According to r²SCAN+SOC, electrons in CuInP2Se6 (P-31c) (remark: The undoped crystal's own electrons and holes change the coefficient by 10 μV/K or more up to 10¹⁸ per cm³ at 600 K and up to 10¹⁹ at 900 K, and the second set's often at heavier doping and lower temperature too. Those values hang on the gap, and on giving electrons and holes the same relaxation time. r2SCAN usually makes a gap too narrow) has a thermoelectric power at 900 K and a carrier density of 1e+18 cm⁻³ of -294 uV/K, a thermoelectric power at 900 K and a carrier density of 1e+19 cm⁻³ of -266 uV/K and a thermoelectric power at 900 K and a carrier density of 1e+20 cm⁻³ of -154 uV/K.
According to SevenNet-0 (machine-learned potential), InGa3N2As2 (R3m, no. 160) (remark: without LO-TO splitting) has a highest-frequency Γ mode without LO–TO splitting of 499 1/cm.